{"compound": "V3Rh7", "space_group": "C2/m", "method": "DFT (r2SCAN)", "energy above hull (E_hull) [meV per atom]": 24, "cohesive energy per atom [eV atom⁻¹]": 5.61, "N(E_F) [per eV per atom]": 0.74, "γ_band [mJ/(mol K²)]": 17.5, "density ρ [g cm⁻³]": 10.76}
{"compound": "Ca₂Y₃Te₆", "space_group": "C2/m", "method": "r²SCAN+rVV10", "energy above hull (E_hull) [meV per atom]": 4, "cohesive energy per atom [eV atom⁻¹]": 4.72, "N(E_F) [per eV per atom]": 0.27, "γ_band [mJ/(mol K²)]": 7.2, "density ρ [g cm⁻³]": 5.17, "spin-orbit-corrected formation energy per atom [eV atom⁻¹]": -1.757}
{"compound": "Li₄Mn₃NbS₈", "space_group": "R-3m", "method": "DFT (r2SCAN)", "energy above hull (E_hull) [meV per atom]": 35, "cohesive energy per atom [eV atom⁻¹]": 4.10, "N(E_F) [per eV per atom]": 0.28, "γ_band [mJ/(mol K²)]": 10.6, "density ρ [g cm⁻³]": 3.33}
{"compound": "BaIr₂GaP", "space_group": "I4mm", "method": "DFT (r2SCAN)", "energy above hull (E_hull) [meV per atom]": 0.0, "cohesive energy per atom [eV atom⁻¹]": 5.37, "N(E_F) [per eV per atom]": 0.20, "γ_band [mJ/(mol K²)]": 2.30, "density ρ [g cm⁻³]": 9.97, "spin-orbit-corrected formation energy per atom [eV atom⁻¹]": -0.840}